{"compound": "tetragonal WSi₂ (110)/trigonal Pr₂O₃ (0001) interface", "method": "r²SCAN+rVV10 with HSE06 band edges", "remark": "this method failed a lab check: a barrier's change between two metals on one substrate; 4f levels left out", "electron barrier [eV]": 1.26, "hole barrier [eV]": 3.93}
{"compound": "amorphous MgSiO3 on 4H-SiC", "method": "r²SCAN with hybrid band edges", "remark": "a learned potential made the glass; this method failed a lab check: barrier for electrons", "electron barrier [eV]": 1.909}
{"compound": "Pnma Ni2Si(001) on Pnma SrCaSi(100)", "method": "r²SCAN+rVV10 with HSE06 band edges", "remark": "this method failed a lab check: a barrier's change between two metals on one substrate", "electron barrier [eV]": 0.42, "hole barrier [eV]": 0.42}
{"compound": "amorphous ScTaO4 on SiGe", "method": "r²SCAN with hybrid band edges", "remark": "a learned potential made the glass; this method failed its lab check", "electron barrier [eV]": 1.382, "hole barrier [eV]": 3.479}
{"compound": "Pm-3m CuAu3(100) on P63mc BeO(10-10)", "method": "r²SCAN+rVV10 with HSE06 band edges", "remark": "this method failed a lab check: a barrier's change between two metals on one substrate", "electron barrier [eV]": 5.52, "hole barrier [eV]": 4.07}
{"compound": "NiSi(010)/Si(001) contact with P dopant atoms on interfacial Si sites", "system": "1.69·10¹⁴ at./cm²", "method": "HSE06", "remark": "an idealized interface; the same calculation in r2SCAN failed its lab check", "electron barrier [eV]": 0.61, "hole barrier [eV]": 0.54}
{"compound": "ZrRh₃ on top of GaN (0001)", "method": "r²SCAN with HSE06 band edges", "remark": "this method failed its lab check", "electron barrier [eV]": 1.41, "hole barrier [eV]": 1.74}
{"compound": "Ti₂N on top of ZnS (110)", "method": "r²SCAN with HSE06 band edges", "remark": "this method failed its lab check", "electron barrier [eV]": 1.17, "hole barrier [eV]": 2.19}
{"compound": "RhTe₂ contact to 1L-PtSe₂", "method": "r²SCAN+rVV10 with HSE06 band edges", "remark": "this method failed a lab check: a barrier's change between two contacts, against spectra", "electron barrier [eV]": 0.832, "hole barrier [eV]": 0.91}
{"compound": "monolayer antimonene on graphite", "method": "r²SCAN+rVV10 with HSE06 band edges", "remark": "this method failed a lab check: a barrier's change between two contacts, against spectra", "electron barrier [eV]": 1.20, "hole barrier [eV]": 0.272}
{"compound": "NaCl-type LaBi (100)/cubic CdTe (100) interface", "method": "r²SCAN+rVV10 with HSE06 band edges", "remark": "this method failed a lab check: a barrier's change between two metals on one substrate", "electron barrier [eV]": 0.513, "hole barrier [eV]": 0.778}
{"compound": "hexagonal TaSi₂ (0001)/α-GaF₃ (0001) interface", "method": "r²SCAN+rVV10 with HSE06 band edges", "remark": "this method failed a lab check: a barrier's change between two metals on one substrate", "electron barrier [eV]": 1.88, "hole barrier [eV]": 5.88}
{"compound": "tetragonal YB₄ (100)/rhombohedral MoS₂ (0001) interface", "method": "r²SCAN+rVV10 with HSE06 band edges", "remark": "this method failed a lab check: a barrier's change between two metals on one substrate", "electron barrier [eV]": 0.559, "hole barrier [eV]": 0.852}
{"compound": "Os(0001) on WO3(001) (monoclinic tungsten trioxide structure)", "method": "r²SCAN+rVV10 with HSE06 band edges", "electron barrier [eV]": 0.32}
{"compound": "film of Pt (111) on ZrO₂ (101) (tetragonal zirconia type)", "method": "r²SCAN+rVV10 with HSE06 band edges", "electron barrier [eV]": 2.64}
{"compound": "Cu(111) on LaScO3(100) (orthorhombic perovskite structure)", "method": "r²SCAN+rVV10 with HSE06 band edges", "electron barrier [eV]": 2.48}
{"compound": "Fm-3m Ag(111) on Fm-3m BaF2(111)", "method": "r²SCAN+rVV10 with HSE06 band edges", "remark": "this method failed a lab check: a barrier's change between two metals on one substrate", "electron barrier [eV]": 3.37, "hole barrier [eV]": 5.47}
{"compound": "Pb on top of InGaP₂ (001)", "method": "r²SCAN with HSE06 band edges", "remark": "this method failed a lab check: a barrier's change between two contacts on one III–V crystal; this method failed a lab check: a barrier's change between two nitrides or other such compounds on Si or Ge", "electron barrier [eV]": 1.25, "hole barrier [eV]": 0.48}
{"compound": "film of Pt (111) on fluorite-structured PbF₂ (111)", "method": "r²SCAN+rVV10 with HSE06 band edges", "electron barrier [eV]": 3.32}
{"compound": "cubic YH₂ (111)/trigonal SnS₂ (0001) interface", "method": "r²SCAN+rVV10 with HSE06 band edges", "remark": "this method failed a lab check: a barrier's change between two metals on one substrate", "electron barrier [eV]": 0.499, "hole barrier [eV]": 1.78}
{"compound": "Y3Ge5 on Ga2AsP(001)", "method": "r²SCAN with HSE06 band edges", "remark": "this method failed a lab check: a barrier's change between two contacts on one III–V crystal; this method failed a lab check: a barrier's change between two nitrides or other such compounds on Si or Ge", "electron barrier [eV]": 0.686, "hole barrier [eV]": 1.12}
{"compound": "C₄₉-TiSi₂ on top of Si (110), with segregated La", "method": "r²SCAN with HSE06 band edges", "remark": "this method failed its lab check", "electron barrier [eV]": 0.48, "hole barrier [eV]": 0.63}
{"compound": "body-centered cubic Ra (100)/tetragonal Ba₃SiO₅ (001) interface", "method": "r²SCAN+rVV10 with HSE06 band edges", "remark": "this method failed a lab check: a barrier's change between two metals on one substrate", "electron barrier [eV]": 1.51, "hole barrier [eV]": 3.43}
{"compound": "YSi on Si(111), with segregated Sn", "method": "r²SCAN with HSE06 band edges", "remark": "this method failed its lab check", "electron barrier [eV]": 0.43, "hole barrier [eV]": 0.69}
{"compound": "Pt on top of GaSb (110)", "method": "r²SCAN with HSE06 band edges", "remark": "this method failed a lab check: a barrier's change between two contacts on one III–V crystal; this method failed a lab check: a barrier's change between two nitrides or other such compounds on Si or Ge", "electron barrier [eV]": 0.409, "hole barrier [eV]": 0.128}
{"compound": "Fm-3m TaC(100) on Cmc21 Rb2S3(110)", "method": "r²SCAN+rVV10 with HSE06 band edges", "remark": "this method failed a lab check: a barrier's change between two metals on one substrate", "electron barrier [eV]": 0.713, "hole barrier [eV]": 1.68}
{"compound": "amorphous Sc0.8Ti0.2O1.6 on monolayer MoTe2", "method": "r²SCAN with hybrid band edges", "remark": "a learned potential made the glass; this method failed its lab check", "electron barrier [eV]": 1.761, "hole barrier [eV]": 2.401}
{"compound": "TiSi(101)/Si(001) contact with As dopant atoms on interfacial Si sites", "system": "1.69·10¹⁴ at./cm²", "method": "r2SCAN", "remark": "a nearly equal site gives another shift; an idealized interface; this method failed its lab check", "electron barrier [eV]": 0.12, "hole barrier [eV]": 0.66}
{"compound": "amorphous Ta1O2.14N0.24 on GaN", "method": "r²SCAN with hybrid band edges", "remark": "a learned potential made the glass; this method failed a lab check: barrier for electrons", "electron barrier [eV]": 1.09}
{"compound": "NiSi on top of AlGaAs₂ (001)", "method": "r²SCAN with HSE06 band edges", "remark": "this method failed a lab check: a barrier's change between two contacts on one III–V crystal; this method failed a lab check: a barrier's change between two nitrides or other such compounds on Si or Ge", "electron barrier [eV]": 0.802, "hole barrier [eV]": 0.938}
{"compound": "H-phase Ti₂AlN (0001)/cubic AlAs (110) interface, fit 3", "method": "r²SCAN+rVV10 with HSE06 band edges", "remark": "this method failed a lab check: a barrier's change between two metals on one substrate", "electron barrier [eV]": 0.571, "hole barrier [eV]": 1.41}
{"compound": "Cu(001) on HfO2(101) (tetragonal zirconia structure)", "method": "r²SCAN+rVV10 with HSE06 band edges", "electron barrier [eV]": 2.19}